TiPdNiGa in No. 216 / M06-SX / calculated band gap 0.00 eV